Calculated properties

We ran r2SCAN with HSE06 band edges on F on S's site in Zn2SeS (P-4m2) (in the growth that favours it most) and found that its formation energy with Fermi level at valence band top (charge +1) is -0.35 eV, its formation energy with Fermi level at valence band top (charge 0) is 2.15 eV and its formation energy with Fermi level at valence band top (charge -1) is 3.83 eV. We ran r2SCAN+rVV10 with HSE06 band edges on a terbium-on-copper substitution in Cu2ZrTe3 (C2/m) (4i site at (0.05, 0, 0.15), under the growth conditions most favorable for the defect) (remark: further charges may be stable) and found that its formation energy with Fermi level at valence band top (charge +2) is 2.27 eV, its formation energy with Fermi level at valence band top (charge +1) is 2.33 eV and its formation energy with Fermi level at valence band top (charge 0) is 2.57 eV.